{"compound": "Ba2P2Sn", "space_group": "P21/c, No. 14", "method": "r²SCAN+rVV10", "mean electron effective mass [electron masses]": 0.68}
{"compound": "C4H5LiO2", "space_group": "C2/c", "method": "r²SCAN+rVV10", "mean electron effective mass [electron masses]": 6.40}
{"compound": "Dion–Jacobson rubidium lanthanum tantalate", "method": "DFT (r2SCAN)", "mean electron effective mass [electron masses]": 0.57}
{"compound": "F6GaSc", "space_group": "R-3, No. 148", "method": "DFT (r2SCAN)", "remark": "doubtful: two programs disagree under PBEsol", "mean electron effective mass [electron masses]": 1.93}
{"compound": "silver hexafluoroarsenate (AgAsF6)", "space_group": "R-3, No. 148", "method": "DFT (r2SCAN)", "mean electron effective mass [electron masses]": 0.64}
{"compound": "CuH4MgNa", "space_group": "P21/m, No. 11", "method": "DFT (r2SCAN)", "mean electron effective mass [electron masses]": 0.57}
{"compound": "Ca10N4S3Se", "space_group": "P1, No. 1", "method": "DFT-PBEsol", "mean electron effective mass [electron masses]": 0.33}
{"compound": "Cs2Cu2Se4U", "space_group": "C2/m, No. 12", "method": "r²SCAN+rVV10", "mean electron effective mass [electron masses]": 9.80}
{"compound": "Br2Se2U", "space_group": "C2/m, No. 12", "method": "r²SCAN+rVV10", "mean electron effective mass [electron masses]": 12.00}
{"compound": "Na2AlGaSSe3", "space_group": "P1", "method": "AM05", "mean electron effective mass [electron masses]": 0.25}
{"compound": "CH3Cl", "space_group": "Cmc21", "method": "HSE06+D3", "mean electron effective mass [electron masses]": 0.81}
{"compound": "C51H33Cl3O4S4", "space_group": "P1, No. 1", "method": "rVV10", "mean electron effective mass [electron masses]": 5.20}
{"compound": "Br4Gd4Os", "space_group": "C2/c, No. 15", "method": "r²SCAN+rVV10", "mean electron effective mass [electron masses]": 2.00}
{"compound": "calcium thioaluminate (CaAl2S4)", "space_group": "Cccm, No. 66", "method": "DFT (r2SCAN)", "mean electron effective mass [electron masses]": 0.79}
{"compound": "C7H5Br2NO2", "space_group": "P-1, No. 2", "system": "at 2 GPa", "method": "r²SCAN+D3(BJ)", "remark": "doubtful", "mean electron effective mass [electron masses]": 4.84}
{"compound": "calcium stannate (CaSnO3)", "space_group": "R-3, No. 148", "method": "GLLB-SC", "mean electron effective mass [electron masses]": 0.45}
{"compound": "CaCl5Cs2Li", "space_group": "Cmc21, No. 36", "method": "r²SCAN+rVV10", "mean electron effective mass [electron masses]": 0.99}
{"compound": "Br2I6NbTa", "space_group": "C2, No. 5", "system": "uniaxial strain ε = +1.5% along [010]", "method": "HSE06+D3", "mean electron effective mass [electron masses]": 1.85}
{"compound": "C6H4BF3N2Se", "space_group": "P-1, No. 2", "method": "r²SCAN+rVV10", "mean electron effective mass [electron masses]": 3.30}
{"compound": "LaAu2(SO4)4", "space_group": "C2/m", "method": "DFT (r2SCAN)", "mean electron effective mass [electron masses]": 10.00}
{"compound": "AgS2Y", "space_group": "I41/amd, No. 141", "method": "DFT (r2SCAN)", "mean electron effective mass [electron masses]": 0.28}
{"compound": "PdPt5S12", "space_group": "C2/m, No. 12", "system": "uniaxial strain ε = -0.8% along [100]", "method": "r²SCAN+D3(BJ)", "remark": "doubtful", "mean electron effective mass [electron masses]": 0.34}
{"compound": "C7H10Cl3NO4", "space_group": "P31, No. 144", "method": "r²SCAN+rVV10", "mean electron effective mass [electron masses]": 14.00}
{"compound": "C12H8CuN4O2", "space_group": "P-1, No. 2", "method": "r²SCAN+rVV10", "mean electron effective mass [electron masses]": 33.00}